{"compound": "AlBCu2S4", "space_group": "I-4", "method": "r2SCAN shifted to the HSE06 gap", "direct absorption edge (α = 1 μm⁻¹) [eV]": 3.58, "calculated absorption onset energy minus bandgap [eV]": 0.58, "direct absorption edge (α = 10 μm⁻¹) [eV]": 3.92, "α_direct at λ = 589 nm [per μm]": 0.00, "theoretical maximum power conversion efficiency of a 0.5 μm thick solar cell from direct absorption [%]": 1.5}
{"compound": "F5RbU", "space_group": "P21/c", "method": "r2SCAN+U shifted to the HSE06 gap", "direct absorption edge (α = 1 μm⁻¹) [eV]": 3.89, "calculated absorption onset energy minus bandgap [eV]": 0.44, "direct absorption edge (α = 10 μm⁻¹) [eV]": 7.27, "α_direct at λ = 589 nm [per μm]": 0.00, "theoretical maximum power conversion efficiency of a 0.5 μm thick solar cell from direct absorption [%]": 0.5}
{"compound": "CaMnAl4SiO3(PO4)3(OH)5", "space_group": "C2/m", "method": "r2SCAN+U shifted to the HSE06 gap", "direct absorption edge (α = 1 μm⁻¹) [eV]": 7.01, "calculated absorption onset energy minus bandgap [eV]": 0.81, "direct absorption edge (α = 10 μm⁻¹) [eV]": 8.41, "α_direct at λ = 589 nm [per μm]": 0.00, "theoretical maximum power conversion efficiency of a 0.5 μm thick solar cell from direct absorption [%]": 0.0}
{"compound": "F4In2Zn", "space_group": "I4/mmm", "method": "r2SCAN shifted to the HSE06 gap", "direct absorption edge (α = 1 μm⁻¹) [eV]": 3.53, "calculated absorption onset energy minus bandgap [eV]": 0.12, "direct absorption edge (α = 10 μm⁻¹) [eV]": 3.64, "α_direct at λ = 589 nm [per μm]": 0.00, "theoretical maximum power conversion efficiency of a 0.5 μm thick solar cell from direct absorption [%]": 1.1}
{"compound": "K6NpO6", "space_group": "R-3", "method": "r2SCAN shifted to the HSE06 gap", "direct absorption edge (α = 1 μm⁻¹) [eV]": 5.26, "calculated absorption onset energy minus bandgap [eV]": 1.10, "direct absorption edge (α = 10 μm⁻¹) [eV]": 5.32, "α_direct at λ = 589 nm [per μm]": 0.00, "theoretical maximum power conversion efficiency of a 0.5 μm thick solar cell from direct absorption [%]": 0.0}
{"compound": "Rb2Ba2NpO6", "space_group": "C2/m", "method": "r2SCAN shifted to the HSE06 gap", "direct absorption edge (α = 1 μm⁻¹) [eV]": 5.14, "calculated absorption onset energy minus bandgap [eV]": 1.00, "direct absorption edge (α = 10 μm⁻¹) [eV]": 5.22, "α_direct at λ = 589 nm [per μm]": 0.00, "theoretical maximum power conversion efficiency of a 0.5 μm thick solar cell from direct absorption [%]": 0.0}
{"compound": "Al2SeS2", "space_group": "I41md", "method": "r2SCAN+rVV10 shifted to the HSE06 gap", "direct absorption edge (α = 1 μm⁻¹) [eV]": 4.08, "calculated absorption onset energy minus bandgap [eV]": 0.27, "direct absorption edge (α = 10 μm⁻¹) [eV]": 4.61, "α_direct at λ = 589 nm [per μm]": 0.00, "theoretical maximum power conversion efficiency of a 0.5 μm thick solar cell from direct absorption [%]": 0.0}
{"compound": "Ni2O14P4Si", "space_group": "C2/c", "method": "r2SCAN+U shifted to the HSE06 gap", "direct absorption edge (α = 1 μm⁻¹) [eV]": 5.80, "calculated absorption onset energy minus bandgap [eV]": 0.05, "direct absorption edge (α = 10 μm⁻¹) [eV]": 6.78, "α_direct at λ = 589 nm [per μm]": 0.00, "theoretical maximum power conversion efficiency of a 0.5 μm thick solar cell from direct absorption [%]": 0.0}
{"compound": "CmSbO4", "space_group": "P21/c", "method": "r2SCAN shifted to the HSE06 gap", "direct absorption edge (α = 1 μm⁻¹) [eV]": 3.62, "calculated absorption onset energy minus bandgap [eV]": 0.41, "direct absorption edge (α = 10 μm⁻¹) [eV]": 5.18, "α_direct at λ = 589 nm [per μm]": 0.00, "theoretical maximum power conversion efficiency of a 0.5 μm thick solar cell from direct absorption [%]": 1.0}
{"compound": "F6GaPbRb", "space_group": "P312", "method": "r2SCAN shifted to the HSE06 gap+SOC", "direct absorption edge (α = 1 μm⁻¹) [eV]": 5.74, "calculated absorption onset energy minus bandgap [eV]": 0.28, "direct absorption edge (α = 10 μm⁻¹) [eV]": 5.74, "α_direct at λ = 589 nm [per μm]": 0.00, "theoretical maximum power conversion efficiency of a 0.5 μm thick solar cell from direct absorption [%]": 0.0}
{"compound": "MoO6Y2", "space_group": "C2/c", "method": "r2SCAN shifted to the HSE06 gap", "direct absorption edge (α = 1 μm⁻¹) [eV]": 4.03, "calculated absorption onset energy minus bandgap [eV]": 0.60, "direct absorption edge (α = 10 μm⁻¹) [eV]": 4.38, "α_direct at λ = 589 nm [per μm]": 0.00, "theoretical maximum power conversion efficiency of a 0.5 μm thick solar cell from direct absorption [%]": 0.2}
{"compound": "NiPtF6", "space_group": "P-31c", "method": "r2SCAN+U shifted to the HSE06 gap", "direct absorption edge (α = 1 μm⁻¹) [eV]": 4.44, "calculated absorption onset energy minus bandgap [eV]": 0.20, "direct absorption edge (α = 10 μm⁻¹) [eV]": 4.74, "α_direct at λ = 589 nm [per μm]": 0.00, "theoretical maximum power conversion efficiency of a 0.5 μm thick solar cell from direct absorption [%]": 0.0}
{"compound": "Li4O6PbPd", "space_group": "C2", "method": "r2SCAN shifted to the HSE06 gap", "direct absorption edge (α = 1 μm⁻¹) [eV]": 3.95, "calculated absorption onset energy minus bandgap [eV]": 0.42, "direct absorption edge (α = 10 μm⁻¹) [eV]": 4.13, "α_direct at λ = 589 nm [per μm]": 0.00, "theoretical maximum power conversion efficiency of a 0.5 μm thick solar cell from direct absorption [%]": 0.1}
{"compound": "CdGa2Br6", "space_group": "C2/c", "method": "r2SCAN+rVV10 shifted to the HSE06 gap", "direct absorption edge (α = 1 μm⁻¹) [eV]": 3.72, "calculated absorption onset energy minus bandgap [eV]": 0.03, "direct absorption edge (α = 10 μm⁻¹) [eV]": 3.96, "α_direct at λ = 589 nm [per μm]": 0.00, "theoretical maximum power conversion efficiency of a 0.5 μm thick solar cell from direct absorption [%]": 0.5}
{"compound": "O12Se3Yb2", "space_group": "P21/c", "method": "r2SCAN shifted to the HSE06 gap", "direct absorption edge (α = 1 μm⁻¹) [eV]": 4.97, "calculated absorption onset energy minus bandgap [eV]": 0.02, "direct absorption edge (α = 10 μm⁻¹) [eV]": 5.66, "α_direct at λ = 589 nm [per μm]": 0.00, "theoretical maximum power conversion efficiency of a 0.5 μm thick solar cell from direct absorption [%]": 0.0}
{"compound": "Ca2BN2Br", "space_group": "R-3m", "method": "r2SCAN shifted to the HSE06 gap", "direct absorption edge (α = 1 μm⁻¹) [eV]": 5.23, "calculated absorption onset energy minus bandgap [eV]": 1.06, "direct absorption edge (α = 10 μm⁻¹) [eV]": 5.67, "α_direct at λ = 589 nm [per μm]": 0.00, "theoretical maximum power conversion efficiency of a 0.5 μm thick solar cell from direct absorption [%]": 0.0}
{"compound": "C5H8ClN3", "space_group": "C2/m", "method": "r2SCAN+rVV10 shifted to the HSE06 gap", "direct absorption edge (α = 1 μm⁻¹) [eV]": 3.84, "calculated absorption onset energy minus bandgap [eV]": 0.12, "direct absorption edge (α = 10 μm⁻¹) [eV]": 3.87, "α_direct at λ = 589 nm [per μm]": 0.00, "theoretical maximum power conversion efficiency of a 0.5 μm thick solar cell from direct absorption [%]": 0.2}
{"compound": "SrAgBiF6", "space_group": "P42nm", "method": "r2SCAN shifted to the HSE06 gap", "direct absorption edge (α = 1 μm⁻¹) [eV]": 5.27, "calculated absorption onset energy minus bandgap [eV]": 0.17, "direct absorption edge (α = 10 μm⁻¹) [eV]": 5.73, "α_direct at λ = 589 nm [per μm]": 0.00, "theoretical maximum power conversion efficiency of a 0.5 μm thick solar cell from direct absorption [%]": 0.0}
{"compound": "Ca2K3O6Sb", "space_group": "C2/m", "method": "r2SCAN shifted to the HSE06 gap", "direct absorption edge (α = 1 μm⁻¹) [eV]": 4.84, "calculated absorption onset energy minus bandgap [eV]": 0.33, "direct absorption edge (α = 10 μm⁻¹) [eV]": 5.48, "α_direct at λ = 589 nm [per μm]": 0.00, "theoretical maximum power conversion efficiency of a 0.5 μm thick solar cell from direct absorption [%]": 0.0}
{"compound": "C10H13CuN3O6", "space_group": "P-1", "method": "r2SCAN+rVV10 shifted to the HSE06 gap", "direct absorption edge (α = 1 μm⁻¹) [eV]": 3.91, "calculated absorption onset energy minus bandgap [eV]": 0.32, "direct absorption edge (α = 10 μm⁻¹) [eV]": 4.63, "α_direct at λ = 589 nm [per μm]": 0.00, "theoretical maximum power conversion efficiency of a 0.5 μm thick solar cell from direct absorption [%]": 0.2}
{"compound": "GdHBrF", "space_group": "R-3m", "method": "r2SCAN+rVV10 shifted to the HSE06 gap", "direct absorption edge (α = 1 μm⁻¹) [eV]": 5.52, "calculated absorption onset energy minus bandgap [eV]": 0.09, "direct absorption edge (α = 10 μm⁻¹) [eV]": 5.84, "α_direct at λ = 589 nm [per μm]": 0.00, "theoretical maximum power conversion efficiency of a 0.5 μm thick solar cell from direct absorption [%]": 0.0}
{"compound": "C2LuNaO6", "space_group": "C2/c", "method": "r2SCAN shifted to the HSE06 gap", "direct absorption edge (α = 1 μm⁻¹) [eV]": 6.98, "calculated absorption onset energy minus bandgap [eV]": 0.30, "direct absorption edge (α = 10 μm⁻¹) [eV]": 7.47, "α_direct at λ = 589 nm [per μm]": 0.00, "theoretical maximum power conversion efficiency of a 0.5 μm thick solar cell from direct absorption [%]": 0.0}
{"compound": "Am2Be2O7Si", "space_group": "P-421m", "method": "r2SCAN shifted to the HSE06 gap", "direct absorption edge (α = 1 μm⁻¹) [eV]": 3.29, "calculated absorption onset energy minus bandgap [eV]": 0.04, "direct absorption edge (α = 10 μm⁻¹) [eV]": 3.35, "α_direct at λ = 589 nm [per μm]": 0.00, "theoretical maximum power conversion efficiency of a 0.5 μm thick solar cell from direct absorption [%]": 2.2}
{"compound": "C9H23N3Si", "space_group": "P-1", "method": "r2SCAN+rVV10 shifted to the HSE06 gap", "direct absorption edge (α = 1 μm⁻¹) [eV]": 5.54, "calculated absorption onset energy minus bandgap [eV]": 0.20, "direct absorption edge (α = 10 μm⁻¹) [eV]": 6.68, "α_direct at λ = 589 nm [per μm]": 0.00, "theoretical maximum power conversion efficiency of a 0.5 μm thick solar cell from direct absorption [%]": 0.0}